Computed values

compound & symmetry & case & method & remark & result & experimental value \\
\hline
In$_2$TiO$_5$ & #62 & Ti$_\text{In}$ center, 4c site (0.17, 0.25, 0.74) & r2SCAN with HSE06 band edges & further charges may be stable & zero-phonon line for hole capture in charge state 0 3.06 eV; reorganization energy for hole capture by the q = 0 defect 0.82 eV; average phonon energy ⟨ħω⟩ for hole trapping at a defect of charge 0 69 meV; lower bound on the Huang–Rhys factor S for hole capture in charge state 0 11.9; classical activation barrier to radiationless hole capture at a centre of charge 0 1.53 eV; luminescence band maximum for radiative capture of a hole by the defect with charge 0 2.24 eV & - \\
K2CeAg2Se4 (potassium cerium silver selenide) & C2/m, no. 12 & - & r2SCAN+rVV10 & - & principal EFG component V$_{zz}$ at the K site -0.53 ×10²¹ V/m²; η of the EFG at K 0.13; absolute value of the nuclear quadrupole coupling constant of potassium 0.773 MHz; highest-frequency K NQR line 0.387 MHz; principal EFG component V$_{zz}$ at the Ag site 1.09 ×10²¹ V/m²; η of the EFG at Ag 0.87 & - \\
zinc-blende GaP & - & Zn$_\text{Ga}$–H$_\text{i}$ complex & HSE06 hybrid DFT & - & E(2-/0) - E$_{VBM}$ 1.96 eV; E$_{CBM}$ - E(2-/0) 0.28 eV & - \\
Hf3TiO8 & P-1 & - & r2SCAN meta-GGA & - & dimensionless Fröhlich hole–phonon coupling constant 3.93; h⁺ polaron binding energy 322 meV; hole-polaron mass m$_{pol}$ 8.5 mₑ; ⟨ħω_LO⟩ 77 meV & - \\
CoRhPt & #12 & - & r2SCAN meta-GGA & - & Co 3d PDOS at E$_F$ (states/eV/Co atom) 0.79; Rh 4d PDOS at E$_F$ (states/eV/Rh atom) 0.70; Pt 5d PDOS at E$_F$ (states/eV/Pt atom) 0.46 & - \\
Cd5ZnSSe5 & R3 & +1% biaxial strain in the (0001) plane & HSE06 hybrid DFT & - & calculated VBM–CBM gap 1.7 eV & - \\
YAg2InO4 & P-3m1 & - & r2SCAN meta-GGA & - & electron mass m* in the basal (ab) plane 0.37 mₑ; effective mass of electrons along the crystallographic c axis 0.54 mₑ & - \\
β-white P & - & - & HSE06 hybrid DFT & - & calculated smallest direct band-gap energy E$_g$,dir 3.80 eV & band gap = 1.9 eV (fibrous red phosphorus) \\